According to VASP (PBE), 3C-SiC:NV⁻ with one back Sn at an applied strain of (−2, +2, 0)% has a longitudinal zero-field splitting of 1479 MHz and a ZFS parameter E of 106 MHz.
According to r²SCAN, Cs4BS2I3 (P-62m) has a mass per unit volume of 3.42 g cm⁻³, an E<sub>compound</sub> − E<sub>competing</sub> phases of 20 meV per atom and a cohesive energy (E<sub>coh</sub>) of 3.32 eV atom⁻¹.
As measured, Zn2P2S6 (C2/m) has a density of 3.24 g/cm³ (monoclinic, calculated from X-ray cell). At the GGA-PBEsol level, Zn2P2S6 (C2/m) shows a mass per unit volume of 3.19 g cm⁻³.
According to GGA-PBEsol, SnCdSiGeO<sub>7</sub> (P1) has a calculated electronic band gap of 2.3 eV.